Computed values

At the MS2 level, CaTiNi2 in P4/mmm, #123 shows a density of states within about 0.2 eV of the Fermi level of 0.700 states/eV per atom and a mean Fermi velocity of 3.264 10⁵ m/s.

According to MS1, MoRu in Pmma has a density of states within about 0.2 eV of the Fermi level of 1.141 states/eV per atom and a mean Fermi velocity of 3.633 10⁵ m/s.

According to r2SCAN+SOC, Hf2GaN in P63/mmc has a density of states within about 0.2 eV of the Fermi level of 0.284 states/eV per atom.

According to DFT (r2SCAN), CoNi3Cu2Sn2 in Fmmm, #69 (P = 1.5 GPa) has a density of states within about 0.2 eV of the Fermi level of 0.415 states/eV per atom.

According to HSEsol, V5CdC2 in Immm, #71 has a density of states within about 0.2 eV of the Fermi level of 0.380 states/eV per atom.

At the LDA (VWN) level, YCo2B2 in I4/mmm, #139 shows a density of states within about 0.2 eV of the Fermi level of 0.334 states/eV per atom.

According to rVV10, Pt3TeS5 in Cm, #8 has a density of states within about 0.2 eV of the Fermi level of 0.130 states/eV per atom, a shear modulus (Hill average) of 32.29 GPa, a Young's modulus (Hill average) of 79.75 GPa and a Poisson's ratio (Hill average) of 0.235.

According to optB86b-vdW, URhGa5 in P4/mmm, #123 has a density of states within about 0.2 eV of the Fermi level of 0.627 states/eV per atom.

According to r2SCAN+SOC, CaNiGa6 in P4/mmm has a density of states within about 0.2 eV of the Fermi level of 0.252 states/eV per atom.

According to DFT (PBEsol), CaAuSb in P63mc (+2.4% biaxial strain in the (10-10) plane, other dimensions held) (remark: doubtful: the average over energy may be far from the value at the Fermi level itself, and can even change the other way) has a density of states within about 0.2 eV of the Fermi level of 0.057 states/eV per atom.

At the LAK level, δ-AuSn in P63/mmc, #194 shows a density of states within about 0.2 eV of the Fermi level of 0.306 states/eV per atom and a mean Fermi velocity of 11.84 10⁵ m/s.

At the DFT-LDA level, SnGe in P-6m2, #187 (+1.5% [0001] uniaxial strain, lateral dimensions fixed) shows a density of states within about 0.2 eV of the Fermi level of 0.042 states/eV per atom, an energy relative to the unstrained cell of 2.432 meV/atom and a uniaxial stress, positive in tension of 1.876 GPa.